{"compound": "InAlO3", "space_group": "R3m", "method": "MACE-MPA-0 (machine-learned potential)", "unit cell volume (hexagonal axes, 15 atoms) [Å³]": 168.4}